DFT results

[LDA] platinum (Pt) [Fm-3m]: volume of the unit cell = 59.38 Å³, number of atoms in the cell = 4, volume per atom = 14.85 Å³
[r2SCAN] half-Heusler YPdSb [F-43m]: volume of the unit cell = 284.3 Å³, number of formula units Z = 4, volume per atom = 23.69 Å³
[PBE] WMoO4 [Cmmm]: volume of the conventional unit cell = 134.9 Å³, number of formula units Z = 2, volume per atom = 11.24 Å³
[SevenNet-l3i5 (machine-learned potential)] Tl2SrPbBr6 [R3]: cell volume V (hexagonal axes) = 1217 Å³, number of formula units Z = 3, volume per atom = 40.58 Å³
[PBEsol] Sc4InBiN2 [Amm2]: unit cell volume (Z = 2) = 272.0 Å³, volume per atom = 17.00 Å³
[r2SCAN] nickel monoboride (NiB) [P212121]: cell volume V (16 atoms) = 125.6 Å³
[PBEsol] Cd5SeTe4 [I-4]: cell volume = 651.9 Å³, number of atoms in the cell = 20, volume per atom = 32.59 Å³
[r2SCAN] CaWF6 [Fm-3m]: unit cell volume = 600.4 Å³, number of atoms in the cell = 32
[r2SCAN] ZrCo4P2 [P42/mnm] (remark: doubtful): unit cell volume = 168.4 Å³, number of atoms in the cell = 14
[vdW-DF3-opt2] SrLaAg2As2 [P-3m1]: volume of the unit cell (6 atoms) = 145.1 Å³
[mBEEF] Hf5Si3 [P63/mcm]: cell volume = 286.3 Å³, number of formula units Z = 2
[TPSS] ScPb2NbO6 [Pmm2]: volume of the conventional unit cell = 139.2 Å³, number of atoms in the cell = 10, volume per atom = 13.92 Å³
[BEEF-vdW] AgZn2GaS2Se2 [Cm]: volume of the conventional unit cell = 376.2 Å³, number of atoms in the cell = 16
[r2SCAN] ThIr2 [Fd-3m]: unit-cell volume = 452.0 Å³, number of atoms in the cell = 24, volume per atom = 18.83 Å³
[PET-OMat-S (machine-learned potential)] V2WRe [Fm-3m]: unit cell volume = 229.0 Å³, number of formula units Z = 4
[r2SCAN] TaZrC [P3m1]: volume of the conventional unit cell = 45.91 Å³, number of formula units Z = 1